Calculated properties

| Crystal | Space group | Theory | Remark | Result |
|---|---|---|---|---|
| AlGa2Mn | Fm-3m | PBE | not the ground state | volume of the conventional unit cell 263.8 Å³; number of atoms in the cell 16 |
| NbHf3C4 | Pm-3m | r2SCAN | - | volume of the conventional unit cell 97.12 Å³; number of atoms in the cell 8 |
| HgPbS2 | R3m | LDA | - | volume of the conventional unit cell (hexagonal axes) 267.4 Å³; number of formula units Z 3 |
| SnPbS2 | R-3m | PBEsol | - | volume of the conventional unit cell (hexagonal axes, 12 atoms) 296.0 Å³ |
| Cu2SBr2 | Pmmm | rev-vdW-DF2 | - | volume of the conventional unit cell (5 atoms) 125.3 Å³ |
| SnSb2Se3S | R3m | r2SCAN+rVV10 | - | volume of the conventional unit cell (hexagonal axes, Z = 3) 552.3 Å³ |
| vacancy-ordered double perovskite TiRb2Cl6 | - | PBEsol | - | volume of the conventional unit cell 967.3 Å³; number of formula units Z 4 |
| B2 RuAl | Pm-3m | PET-MAD-S 1.6 (machine-learned potential) | - | volume of the conventional unit cell 26.48 Å³; number of atoms in the cell 2; volume per atom 13.24 Å³ |
| PbZn19Sn2S19 | P3m1 | r2SCAN | - | volume of the conventional unit cell 840.1 Å³; number of formula units Z 1 |
| Zn5HgSeTe5 | P3m1 | PBEsol | - | volume of the conventional unit cell (Z = 1) 336.0 Å³ |
| Ti3HfO8 | I-42m | SevenNet-l3i5 (machine-learned potential) | - | volume of the conventional unit cell 249.7 Å³; number of formula units Z 2 |
| Rh4TiAg3 | P4/mmm | r2SCAN | - | volume of the conventional unit cell 121.2 Å³; number of formula units Z 1; volume per atom 15.16 Å³ |
| WMoSe4 | Pmm2 | r2SCAN+D4 | - | volume of the conventional unit cell 137.1 Å³; number of formula units Z 1 |
| InSnScC2 | P-4m2 | optB88-vdW | - | volume of the conventional unit cell 104.8 Å³; number of formula units Z 1 |
| AlGaIn2As4 | Cm | r2SCAN | - | volume of the conventional unit cell 409.3 Å³; number of atoms in the cell 16; volume per atom 25.58 Å³ |
| Nb3TaP4 | Pmm2 | MACE-MPA-0+D3(BJ) (machine-learned potential) | - | volume of the conventional unit cell (8 atoms) 120.4 Å³ |
| InVO4 | Cmcm | PET-MAD-S 1.6+D3(BJ) (machine-learned potential) | - | volume of the conventional unit cell 322.4 Å³; number of formula units Z 4 |
| V3KF10 | P6_3mc | PBE+U | - | volume of the conventional unit cell (Z = 2) 464.5 Å³; volume per atom 16.59 Å³ |
| HfZrTaN3 | C2/c | AM05 | - | volume of the conventional unit cell (Z = 4) 268.4 Å³ |
| K2SiTe3 | Cmc21 | r2SCAN+rVV10 | - | volume of the conventional unit cell 1013 Å³; number of atoms in the cell 24 |
| Ag2CdSiSe2Te2 | Fmm2 | SevenNet-0 (machine-learned potential) | - | volume of the conventional unit cell (32 atoms) 940.3 Å³; volume per atom 29.39 Å³ |
| Pt2B | P6_3/mmc | PBE | - | volume of the conventional unit cell (6 atoms) 77.96 Å³ |
| K3EuF7 | Cm | r2SCAN | - | volume of the conventional unit cell 411.4 Å³; number of atoms in the cell 22 |
| 3R-CuLaO2 | - | HSE06 | - | volume of the conventional unit cell (hexagonal axes) 216.9 Å³; number of formula units Z 3; volume per atom 18.08 Å³ |
| Au3BSe3 | R3c | r2SCAN+rVV10 | - | volume of the conventional unit cell (hexagonal axes) 987.4 Å³; number of atoms in the cell 42 |
| Al2Be3SiS8 | P-4 | r2SCAN | - | volume of the conventional unit cell 252.6 Å³; number of atoms in the cell 14 |
| SnAl2Zn3O8 | Cm | r2SCAN | - | volume of the conventional unit cell (28 atoms) 299.3 Å³; volume per atom 10.69 Å³ |
| Pt3RhSr2Si4 | P-4m2 | AM05 | - | volume of the conventional unit cell 176.3 Å³; number of atoms in the cell 10; volume per atom 17.63 Å³ |
| Zn6Sr3As2PSb3 | P31m | PBEsol | - | volume of the conventional unit cell (15 atoms) 357.2 Å³; volume per atom 23.82 Å³ |
| PdRuAs | F-43m | optB86b-vdW | - | volume of the conventional unit cell 191.5 Å³; number of formula units Z 4 |
| GaAl3BP5 | Cm | HSE06 | - | volume of the conventional unit cell (Z = 2) 368.9 Å³; volume per atom 18.45 Å³ |
| CoRh3Bi4P4 | P1 | CHGNet 0.3.0 (machine-learned potential) | - | volume of the conventional unit cell (12 atoms) 239.2 Å³; volume per atom 19.93 Å³ |